Sc4SbN3 (P63/mmc) | DFT (r2SCAN) | isochoric molar heat capacity at 50 K 17.6 J/(mol K) | isochoric molar heat capacity at 100 K 62.4 J/(mol K) | isochoric molar heat capacity at 200 K 130.4 J/(mol K) | isochoric molar heat capacity at 298 K 161.6 J/(mol K) | isochoric molar heat capacity at 600 K 188.8 J/(mol K) | isochoric molar heat capacity at 1000 K 195.2 J/(mol K)
Ba4SrAg5 (P4/mmm, #123) | DFT (r2SCAN) | ΔE_hull 45 meV/atom | crystal binding energy relative to isolated atoms 2.66 eV atom⁻¹ | DOS(EF) 0.89 per eV per atom | γ_bare 21.0 mJ/(mol K²) | mass per unit volume 5.90 g/cm3
Mg3HgSe4 (P-43m) | PET-OMAD-S (machine-learned potential) | lowest zone-centre optic mode frequency (negative when imaginary) 30.34 cm^-1 | isotropically averaged linear thermal expansion coefficient (TEC) at 300 K 3.368 ×10⁻⁶ K⁻¹ | Grüneisen parameter at 300 K 0.325 | isobaric heat capacity Cp at T = 300 K 187.28 J/(mol K) | absolute entropy at 298.15 K 309.28 J/(mol K)
Au2NbGa (P4/mmm, #123) | DFT (r2SCAN) | ΔE_hull 120 meV/atom | crystal binding energy relative to isolated atoms 4.14 eV atom⁻¹ | DOS(EF) 0.45 per eV per atom | γ_bare 4.24 mJ/(mol K²) | mass per unit volume 13.52 g/cm3 | formation energy per atom including spin-orbit coupling -0.135 eV atom⁻¹
BaPd4P2 (P4_2/mnm, #136) | DFT (r2SCAN) | ΔE_hull 70 meV/atom | crystal binding energy relative to isolated atoms 4.31 eV atom⁻¹ | DOS(EF) 0.48 per eV per atom | γ_bare 7.98 mJ/(mol K²) | mass per unit volume 8.36 g/cm3
Ti6Ge2As (P-62m, #189) | DFT (r2SCAN) | ΔE_hull 0.0 meV/atom | crystal binding energy relative to isolated atoms 5.08 eV atom⁻¹ | DOS(EF) 0.36 per eV per atom | γ_bare 7.56 mJ/(mol K²) | mass per unit volume 5.80 g/cm3
mercuric fluoride (HgF2) (Fm-3m, #225) | DFT (PBEsol) | isotropically averaged linear thermal expansion coefficient (TEC) at 300 K 23.10 ×10⁻⁶ K⁻¹ | isobaric heat capacity Cp at T = 300 K 73.11 J/(mol K) | absolute entropy at 298.15 K 102.18 J/(mol K)
WMoSe2S2 (P-3m1, #164) | r2SCAN+rVV10 | phonon contribution to the entropy (T = 50 K) 10.8 J/(mol K) | phonon contribution to the entropy (T = 100 K) 40.2 J/(mol K) | phonon contribution to the entropy (T = 200 K) 103.8 J/(mol K) | phonon contribution to the entropy (T = 298 K) 153.0 J/(mol K) | phonon contribution to the entropy (T = 600 K) 250.8 J/(mol K) | phonon contribution to the entropy (T = 1000 K) 325.2 J/(mol K)